Simulation summary

- tetragonal TiNb₂CN₂ (I4mm): DFT-PBE unit-cell volume 127.4 Å³, number of atoms in the cell 12, volume per atom 10.62 Å³
- NbBeB (P63/mmc): DFT-r2SCAN unit-cell volume (6 atoms) 60.36 Å³, volume per atom 10.06 Å³
- orthorhombic B₄AlP₄As (Imm2): MACE-MPA-0 (machine-learned potential) unit-cell volume (20 atoms) 270.1 Å³
- rhombohedral TiW₂B₆ (R3̄m): DFT-r2SCAN unit-cell volume (hexagonal axes) 240.3 Å³, number of atoms in the cell 27
- Mg2CdSnS4 (R3m): DFT-r2SCAN unit-cell volume (hexagonal axes) 482.2 Å³, number of formula units Z 3, volume per atom 20.09 Å³
- cubic CsPdBr₃ (Pm3̄m): optB86b-vdW unit-cell volume 144.3 Å³, number of atoms in the cell 5, volume per atom 28.87 Å³
- fluorite-type CoSi2 (Fm-3m): DFT (LDA) unit-cell volume (Z = 4) 146.7 Å³
- trigonal TiSn₄S₈Se₂ (P3m1): rev-vdW-DF2 unit-cell volume (Z = 1) 343.4 Å³, volume per atom 22.89 Å³
- Cr3Si-type Mo₃Si: LAK unit-cell volume (Z = 2) 120.5 Å³, volume per atom 15.06 Å³
- LiNiAsO4 (Cmcm): r2SCAN+U unit-cell volume 289.8 Å³, number of atoms in the cell 28
- hexagonal AlTaN₂ (P6₃/mmc): DFT-r2SCAN unit-cell volume (8 atoms) 75.20 Å³
- galaxite (MnAl₂O₄): DFT-PBEsol unit-cell volume (Z = 8) 547.3 Å³
- MgNi3Zn4 (P4/mmm): DFT-r2SCAN unit-cell volume (Z = 1) 101.3 Å³
- trigonal Na₂PtC₂ (P3̄m1): r2SCAN+rVV10 unit-cell volume (Z = 1) 88.65 Å³
- CuAu-ordered InGaP2 (P-4m2): PET-MAD-S 1.6 (machine-learned potential) unit-cell volume 91.47 Å³, number of formula units Z 1
- Ba2HfPbO6 (P4/mmm): DFT-PBEsol unit-cell volume 149.5 Å³, number of formula units Z 1, volume per atom 14.95 Å³
- tetragonal FeCo₂Sn (P4/mmm): optPBE-vdW unit-cell volume (4 atoms) 54.42 Å³
- Cs2ThUO6 (Fm-3m): DFT-r2SCAN unit-cell volume 710.0 Å³, number of atoms in the cell 40, volume per atom 17.75 Å³
- cubic ScAuGe (F4̄3m): DFT-PBEsol unit-cell volume 237.3 Å³, number of formula units Z 4
- cubic InTe (Fm3̄m): vdW-DF-C09 unit-cell volume (Z = 4) 241.2 Å³
- stannite-type Cu₂HgGeS₄: MACE-MPA-0+D3(BJ) (machine-learned potential) unit-cell volume 314.6 Å³, number of atoms in the cell 16
- orthorhombic CaBi₂S₄ (Cmcm): DFT-PBEsol unit-cell volume (Z = 4) 687.6 Å³, volume per atom 24.56 Å³
- hexagonal Sc₂Pb₂CP₂ (P6̄m2): PET-OMAD-S (machine-learned potential) unit-cell volume 151.3 Å³, number of atoms in the cell 7, volume per atom 21.62 Å³
- tetragonal CoZn₈ (I4/mmm): DFT-r2SCAN unit-cell volume 241.6 Å³, number of atoms in the cell 18, volume per atom 13.42 Å³
- LuLi6Se8 (Fm-3m): DFT-HSE06 unit-cell volume (Z = 4) 1778 Å³, volume per atom 29.64 Å³
- cubic AuAgIn (F4̄3m): PET-MAD-S 1.6 (machine-learned potential) unit-cell volume (12 atoms) 267.6 Å³, volume per atom 22.30 Å³
- cubic Laves phase HoIr₂: HSE06+D3 unit-cell volume 405.1 Å³, number of formula units Z 8
- orthorhombic Ta₂W₆NbCr (Amm2): MACE-MPA-0 (machine-learned potential) unit-cell volume 325.1 Å³, number of formula units Z 2, volume per atom 16.26 Å³
- orthorhombic Ca₂Nb₂SnGe (Cmcm): SevenNet-l3i5 (machine-learned potential) unit-cell volume 564.9 Å³, number of formula units Z 4
- monoclinic Pb₂Sn₂Te₂SSe (Cm): DFT-PBEsol unit-cell volume 462.7 Å³, number of atoms in the cell 16
- YTe2 (P4/nmm): DFT-r2SCAN unit-cell volume (6 atoms) 176.3 Å³, volume per atom 29.38 Å³
- Mn2Fe2CoNi3 (P4mm): MEAM (force field) unit-cell volume 92.38 Å³, number of formula units Z 1